| Compound | Space group | Method | Remark | Result |
|---|---|---|---|---|
| Ce4N2S3 | C2/m, monoclinic | r2SCAN meta-GGA | - | unit cell volume (Z = 2) 428.2 Å³ |
| GeMo2Te5 | R3m, rhombohedral | optB86b-vdW | - | conventional cell volume (hexagonal axes) 638.2 Å³; number of atoms in the cell 24; volume per atom 26.59 Å³ |
| CuInS | R-3m, rhombohedral | r2SCAN meta-GGA | - | unit cell volume (hexagonal axes) 804.8 Å³; number of formula units Z 12 |
| Cu4FeMn2Pt | Pmm2, orthorhombic | MACE-MPA-0 (machine-learned potential) | - | unit cell volume 104.9 Å³; number of atoms in the cell 8 |
| Ho2NiPt7 | Pmm2 | r2SCAN meta-GGA | - | unit-cell volume (Z = 2) 326.2 Å³; volume per atom 16.31 Å³ |
| MgPdPt6 | Fm-3m, cubic | DFT (PBEsol) | - | conventional cell volume (Z = 4) 476.9 Å³; volume per atom 14.90 Å³ |
| OPSbSr4 | I4mm, tetragonal | r2SCAN+rVV10 | - | cell volume 398.3 Å³; number of formula units Z 2; volume per atom 28.45 Å³ |
| F6Ge2Pb | C2/m, monoclinic | DFT (PBEsol) | - | unit cell volume 305.1 Å³; number of atoms in the cell 18; volume per atom 16.95 Å³ |
| AlTa2W | P4_2/mmc, tetragonal | r2SCAN-L | - | cell volume (8 atoms) 133.8 Å³ |
| Ag2Cs2P5Rb11 | P6_3/mmc, hexagonal | r2SCAN+rVV10 | - | unit-cell volume (Z = 2) 1488 Å³ |
| CrFeIr2 | P2/m | OFR2 | doubtful | conventional cell volume (8 atoms) 101.2 Å³ |
| Ag2Cl4Zn | C2, monoclinic | SevenNet-0 (machine-learned potential) | - | cell volume (Z = 2) 389.3 Å³ |
| Ca2LaO6Ta | C2/m, monoclinic | HSE06 hybrid DFT | - | volume of the unit cell (20 atoms) 285.7 Å³ |
| N2ScZr | P4/mmm, tetragonal | r2SCAN meta-GGA | - | cell volume (Z = 1) 46.96 Å³ |
| NbReSe3Te | P3m1, trigonal | DFT-LDA | - | cell volume V (Z = 1) 126.0 Å³; volume per atom 21.00 Å³ |
| Ni3Y2 | Fdd2, orthorhombic | r2SCAN meta-GGA | - | conventional cell volume (Z = 8) 694.0 Å³ |
| Au5Cu | P4/mmm | SOGGA | - | conventional cell volume (Z = 1) 94.94 Å³ |
| monoclinic N3Na | - | DFT-LDA | - | unit cell volume (8 atoms) 102.6 Å³ |
| Ga2S5Sn2 | Pna2_1, orthorhombic | r2SCAN meta-GGA | - | unit cell volume (36 atoms) 871.9 Å³ |
| Cu3Zn2Zr | P-3m1, trigonal | SevenNet-0 (machine-learned potential) | - | volume of the conventional unit cell 87.44 Å³; number of formula units Z 1 |
| Hf2Ga | I4/mcm | r2SCAN meta-GGA | - | volume of the unit cell 233.7 Å³; number of formula units Z 4 |
| C2V3 | R-3c, rhombohedral | r2SCAN meta-GGA | - | unit cell volume (hexagonal axes, Z = 6) 305.0 Å³ |
| Al4AsN2P | Cm, monoclinic | r2SCAN meta-GGA | - | conventional cell volume (16 atoms) 247.2 Å³ |
| AsNbP3Ta3 | Cm, monoclinic | r2SCAN meta-GGA | - | cell volume (16 atoms) 259.0 Å³ |